HfTaVN (P4/nmm) | r²SCAN | magnetic moment per formula unit 0.00 μB
MnSnO4 (I41md) | r²SCAN | magnetic moment per formula unit 0.00 μB
Ge2Sb2Te5 (P3m1) | r2SCAN+D4 | magnetic moment per formula unit 0.00 μB
NaGeO(AsO4) (C2/c) | r2SCANh | magnetic moment per formula unit 0.00 μB
CsCu2NbO4 (I4/mcm) | r²SCAN | magnetic moment per formula unit 0.00 μB
Mn8C3N (C2/m) | r2SCAN+rVV10 (remark: another spin order may be lower) | magnetic moment per formula unit 20.94 μB
Be3Zn3P4 (Pm) | r²SCAN | magnetic moment per formula unit 0.00 μB
Zn2As2O7 (Fdd2) | r²SCAN | magnetic moment per formula unit 0.00 μB
tetragonal CsO2 (I4/mmm) | LDA | magnetic moment per formula unit 1.00 μB
Ta2Ni2H3 (Pmc21) | r²SCAN | magnetic moment per formula unit 0.00 μB
PbZnCoF6 (P-31c) | r2SCAN+U | magnetic moment per formula unit 3.00 μB
Ba2PbBiO6 (C2/m) | r²SCAN | magnetic moment per formula unit 0.00 μB